We ran G0W0@r²SCAN on Sr$_5$Ga$_6$O$_{14}$ [P2$_1$/c] (start: r²SCAN) and found that its min. E$_g$^dir (G0W0, r2SCAN start) is 5.64 eV and its r2SCAN-based G0W0 direct–fundamental gap difference is 0.02 eV.